Simulation summary

| Compound | Space group | Method | Mean-field estimate of the ordering temperature [K] | Weiss constant θ [K] | Spin-wave bandwidth [meV] | Maximum magnon velocity [km s⁻¹] | Minimum spin-wave velocity [km s⁻¹] |
|---|---|---|---|---|---|---|---|
| SrMnF$_5$ | C2/c | r2SCAN+U | 96 | -95 | 12 | 7.6 | 0.12 |